Calculated properties

When Li5Cd4Al2VS12 (space group P2) is calculated with r²SCAN, the cell volume (24 atoms) is 525.4 Å³.

We ran MACE-MPA-0 (machine-learned potential) on ordered NiGe0.5Si0.5 (space group Pmc21) and found that its cell volume (8 atoms) is 102.9 Å³.

When Cd5S2Se2Te (space group Imm2) is calculated with PBEsol, the cell volume is 556.7 Å³ and the number of formula units Z is 2.

When antiperovskite Ba3SnO (space group Pm-3m) is calculated with HSE06, the cell volume (5 atoms) is 162.8 Å³.

We ran PBE on Ba2TbNbO6 (space group I4/m) and found that its cell volume is 309.4 Å³, its number of formula units Z is 2 and its volume per atom is 15.47 Å³.

We ran PBEsol on V3Nb2Al (space group P4/mmm) and found that its cell volume is 89.55 Å³ and its number of formula units Z is 1.

We ran PET-OMat-S (machine-learned potential) on InAl2Sb2As (space group P3m1) and found that its cell volume (Z = 1) is 179.8 Å³.

When Ca3Hg2 (space group P4/mbm) is calculated with r²SCAN, the cell volume (10 atoms) is 301.6 Å³.

We ran PBEsol on TiTa2Mo (space group Pm-3m) and found that its cell volume (16 atoms) is 266.3 Å³.

We ran r2SCAN+rVV10 on La2NiZnSi2 (space group Pmm2) and found that its cell volume (6 atoms) is 128.2 Å³.

We ran PBE on LiCu3Sn2 (space group P-3m1) and found that its cell volume is 223.7 Å³, its number of atoms in the cell is 12 and its volume per atom is 18.64 Å³.

When TaNi3 (space group Fmmm) is calculated with r²SCAN, the cell volume (16 atoms) is 192.5 Å³ and the volume per atom is 12.03 Å³.

When CoMoAs2 (space group P63/mmc) is calculated with MACE-MPA-0 (machine-learned potential), the cell volume (Z = 2) is 120.8 Å³.

We ran PBEsol on PdPt3S4 (space group Fmmm) and found that its cell volume (Z = 4) is 586.4 Å³ and its volume per atom is 18.32 Å³.

We ran PET-OMat-S (machine-learned potential) on Ca2HfVO6 (space group P4/mmm) and found that its cell volume is 127.3 Å³ and its number of formula units Z is 1.

When Zr6CN5 (space group P-3m1) is calculated with PBE, the cell volume (Z = 1) is 147.6 Å³.

When ordered Cd0.75Zn0.25Te0.5Se0.5 (space group Cmm2) is calculated with Stillinger-Weber (force field), the cell volume is 469.3 Å³ and the number of atoms in the cell is 16.

When Ni3Pd3C2 (space group C2) is calculated with HSE06, the cell volume is 181.1 Å³, the number of atoms in the cell is 16 and the volume per atom is 11.32 Å³.

We ran r2SCAN+SOC on ordered Hf0.5Ti0.5VSi2 (space group Pmmm) and found that its cell volume is 114.3 Å³ and its number of atoms in the cell is 8.

We ran PBEsol on CrMnSb2O8 (space group Cmmm) and found that its cell volume (24 atoms) is 261.5 Å³.

When half-Heusler LiZnSb is calculated with r²SCAN, the cell volume is 244.6 Å³ and the number of formula units Z is 4.

When Ba2Pd9Hg (space group P-6m2) is calculated with BEEF-vdW, the cell volume is 253.7 Å³ and the number of formula units Z is 1.

We ran PBEsol on LaAgMo2O8 (space group I-4) and found that its cell volume (24 atoms) is 325.8 Å³.

We ran r²SCAN on As8Te3 (space group R-3m) and found that its cell volume (hexagonal axes, Z = 3) is 844.1 Å³ and its volume per atom is 25.58 Å³.

When Ag2Pd3Zn (space group P4/mmm) is calculated with PBEsol, the cell volume is 89.60 Å³ and the number of atoms in the cell is 6.

We ran r2SCAN+rVV10 on Y2Sc2AlN5 (space group Immm) and found that its cell volume (20 atoms) is 244.0 Å³ and its volume per atom is 12.20 Å³.

We ran r2SCAN+rVV10 on Ti2VSi2Ge (space group Cmmm) and found that its cell volume is 170.3 Å³ and its number of atoms in the cell is 12.

When Sm3Ni7As2P2 (space group C2/m) is calculated with PBE, the cell volume (Z = 2) is 427.0 Å³.

We ran PBE on bcc Co and found that its cell volume is 22.15 Å³ and its number of atoms in the cell is 2.

When ordered Pb2CdTe0.5S0.5Se2 (space group C2) is calculated with HSE06, the cell volume (24 atoms) is 667.1 Å³.

When LiAg2Cl3 (space group Fmmm) is calculated with PBEsol (remark: doubtful: it relaxed to a cell whose proportions differ from the given one's by over 8%), the cell volume (24 atoms) is 465.3 Å³.

We ran PET-OMat-S (machine-learned potential) on CdZn4Se5 (space group R3m) and found that its cell volume (hexagonal axes) is 744.5 Å³ and its number of formula units Z is 3.